Calculated properties

Cr2MnO4 (Fd-3m, #227) | HSE06 with independent particles, at long wavelengths | long-wave birefringence by independent particles on HSE06's bands: 0.000 | long-wave refractive index by independent particles on HSE06's bands: 2.04